{"compound": "orthorhombic Hf4CN3", "space_group": "Pmmm", "method": "HSE06 hybrid DFT", "cell volume [Å³]": 94.37, "number of atoms in the cell": 8}
{"compound": "Mg2CdZn2Se5", "space_group": "I-4m2", "method": "PET-OMat-S (machine-learned potential)", "cell volume (20 atoms) [Å³]": 522.9, "volume per atom [Å³]": 26.15}